Calculated properties

crystal & space group & method & result \\
\hline
Ba$_2$MgGe$_2$O$_7$ & #113 & r²SCAN & elastic modulus c$_{11}$ 130 GPa; elastic modulus c$_{12}$ 60.1 GPa; elastic modulus c$_{13}$ 56.3 GPa; elastic modulus c$_{33}$ 124 GPa; elastic modulus c$_{44}$ 35.5 GPa; elastic modulus c$_{66}$ 43.2 GPa \\
Ca$_3$Pt$_4$Al$_7$ & #12 & r²SCAN & L* value 83; CIE a* 1; CIELAB b* 2; colour coordinate C* (CIELAB) 2 \\